DFT results

With r2SCAN+rVV10 with HSE06 band edges, we obtain for Rh(111) on MgSiN2(100) (β-NaFeO2 structure) a φBn of 3.33 eV.
With r2SCAN, we obtain for In2Cu9Sc in R-3m a Sc 3d electron count per atom (filled states) of 1.8, a band center ε_3d − EF of occupied Sc states of -2.25 eV, a Cu 3d electron count per atom (filled states) of 9.8, a band center ε_3d − EF of occupied Cu states of -3.16 eV, an In 5s electron count per atom (filled states) of 1.2 and a band center ε_5s − EF of occupied In states of -5.89 eV.
With r2SCAN with HSE06 band edges, we obtain for substitutional O on the S site (OS) in laurite (RuS2) (in the growth that favours it most) an E_f(q = +2, EF = E_VBM) of 0.61 eV, an E_f(q = 0, EF = E_VBM) of 1.02 eV and an E_f(q = -1, EF = E_VBM) of 3.36 eV.
With r2SCAN with spin–orbit coupling, we obtain for Ag2CdGeTe2Se2 in C2 (remark: The undoped crystal's own electrons and holes change the coefficient by 10 μV/K or more up to 10¹⁹ per cm³ at 600 K and up to 10²⁰ at 900 K, and the second set's often at heavier doping and lower temperature too. Those values, of which some even have their sign reversed, hang on the gap, and on giving electrons and holes the same relaxation time. r2SCAN usually makes a gap too narrow. HSE06 gives these bands a gap of 0.67 eV) an undoped electrical conductivity over relaxation time at 300 K of 0.0079 ×10¹⁸ per Ω m s, an undoped electrical conductivity over relaxation time at 600 K of 0.25 ×10¹⁸ per Ω m s and an undoped electrical conductivity over relaxation time at 900 K of 0.97 ×10¹⁸ per Ω m s.
Calculations on BiYO2I2 in P4mm with HSE06+D3(BJ) yield a bulk modulus B0 of 43 GPa.
Calculations on SnGeO4 in Cmmm (+3% biaxial strain in the (001) plane) with AM05 yield an atomic volume of 11.6 A^3/atom.
Calculations on CsAu2AsSe4 in I222 with r2SCAN+rVV10 shifted to the HSE06 gap yield a long-wavelength index of refraction of 2.57, an ε_inf of 6.62, a RI at 589 nm of 3.20, a long-wavelength Δn of 0.267, a Δn at 589 nm of 0.471 and a direct optical absorption onset E_onset at 1 μm⁻¹ of 2.01 eV.
With r2SCAN, we obtain for Hf on Y's site next to N on O's site in cubic Y2O3 in Ia-3 a metastable charge-state transition level (+3/+4) referenced to the VBM of 0.14 eV, a metastable charge-state transition level (+2/+3) referenced to the VBM of 0.65 eV and a metastable charge-state transition level (+1/+2) referenced to the VBM of 0.47 eV.
Calculations on SnBe2SiAs4 in I-4 (+0.8% biaxial strain in the (110) plane) with r2SCAN+rVV10 yield an atomic volume of 20.6 A^3/atom.
Calculations on substitutional Sb on the Te site (SbTe) in Rb2In2Te6O16 in P-1 (site 2i at 0.22 0.51 0.92) with HSE06 yield a charge-state transition level (-1/+1) referenced to the VBM of 1.63 eV and a charge-state transition level (-1/+1) under the CBM of 2.67 eV.
Calculations on ZnKRbSe in F-43m with AM05 (remark: without LO-TO splitting) yield an ω_max(Γ) of 121 1/cm.
With r2SCAN, we obtain for TiLi2OS2 in P21/c a mean atoms-in-molecules (AIM) charge on Li of 0.91 e, a mean atoms-in-molecules (AIM) charge on Ti of 2.00 e, a mean atoms-in-molecules (AIM) charge on O of -1.26 e and a mean atoms-in-molecules (AIM) charge on S of -1.27 e.
With r2SCAN, we obtain for LiNa2K3TeO6 in Cc an O 2p electron count per atom (filled states) of 5.2 and a centroid of the occupied O 2p PDOS (E_VBM = 0) of -1.53 eV.
With r2SCAN+U, we obtain for LaNiO4 in P-1 (at 300 K) a cubic anharmonic force as a percentage of the harmonic force at classical thermal displacements of 17, a percentage share of four-phonon interactions in the scattering of heat-conducting phonons of 7 and a Wigner coherence term as a percentage of total κL of 3.
With HSEsol, we obtain for ScPSe4 in C2/m an atomic volume of 26.2 A^3/atom.
Calculations on the NaCl-type CeO (100) surface with r2SCAN yield a vacuum work function of 2.53 eV.